AlLiRb₂H₆(110) surface [Fm-3m, cubic], thickness t = 5.6 Å | DFT (PBEsol) | surface energy 0.38 J m⁻²
Ir2Si [Fm-3m], (311) surface | r2SCAN meta-GGA | surface energy 2.40 J m⁻²
Cu₂PtRh(11-20) surface [R3m, rhombohedral], thickness t = 4.0 Å | r2SCAN meta-GGA | surface energy 2.09 J m⁻²
ZrCuSiAs-type ZnLaAsO(102) surface, terminated by ZnO over As | r2SCAN meta-GGA | surface energy 0.67 J m⁻²
Sc₄SbO₁₆As₃(100) surface [P-4m2, tetragonal] | r2SCAN meta-GGA | surface energy 0.67 J m⁻²
Al₂CuAg₃(110) surface [P4mm, tetragonal], thickness t = 10.7 Å | PET-OMAD-S (machine-learned potential) | surface energy 1.14 J m⁻²
Sn₂BaAs₂(100) surface [P4₂mc, tetragonal] | r²SCAN+rVV10 | surface energy 0.61 J m⁻²
chalcopyrite BeGeAs₂(111) surface | r²SCAN+rVV10 (remark: may be polar) | surface energy 1.19 J m⁻²
Pd₆NbMg(101) surface [P4/mmm, tetragonal], terminated by a half-occupied layer of MgPd over 2 Pd | r2SCAN meta-GGA | surface energy 1.99 J m⁻²
orthorhombic perovskite sodium antimonate(121) surface | r2SCAN meta-GGA | surface energy 1.41 J m⁻²
Pt₈Ti(100) surface [I4/mmm, tetragonal], terminated by 3 Pt over TiPt₂ | r2SCAN meta-GGA | surface energy 2.30 J m⁻²
Mg₂LaLi(210) surface [F-43m, cubic] | r2SCAN meta-GGA | surface energy 0.89 J m⁻²
Zr₃Si(110) surface [P4₂/n, tetragonal] | r2SCAN meta-GGA | surface energy 1.83 J m⁻²
NiBi₂O₆(100) surface [P4₂/mnm, tetragonal], terminated by 3 O over Bi₂Ni | r2SCAN meta-GGA | surface energy 1.03 J m⁻²
Mg2LaZn2 [I4/mmm], (100) surface, 6.5 Å film | rMS-RPBEl (remark: doubtful: it includes the strain energy of another functional's geometry) | surface energy 0.93 J m⁻²
Be₃Ru₄Si(100) surface [P4/mmm, tetragonal] | r2SCAN meta-GGA | surface energy 2.46 J m⁻²
CuB3SeS3 [C2/m], (001) surface | r2SCAN meta-GGA | surface energy 0.31 J m⁻²
LiPF₆·3H₂O(10-11) surface [P6₃mc, hexagonal] | r²SCAN+rVV10 (remark: may be polar) | surface energy 0.73 J m⁻²
Ti3Ru2OsP3 [Cm], (011) surface | r²SCAN+rVV10 | surface energy 1.95 J m⁻²
Nb3Rh [Pm-3n], (111) surface, ending in half a plane of Rh over 3 Nb | r2SCAN meta-GGA | surface energy 2.65 J m⁻²
RhNiBa₂O₆(110) surface [Fm-3m, cubic], terminated by 2 O over Ba₂NiRhO₂ | r²SCAN+U | surface energy 1.07 J m⁻²
MnNiP₂O₇(110) surface [C2, monoclinic] | r²SCAN+U | surface energy 0.61 J m⁻²
CuNi(01-12) surface [R-3m, rhombohedral], terminated by CuNi over CuNi | r2SCAN meta-GGA | surface energy 2.17 J m⁻²
NiCoCaSi₂(105) surface [I-4m2, tetragonal] | r2SCAN meta-GGA | surface energy 1.47 J m⁻²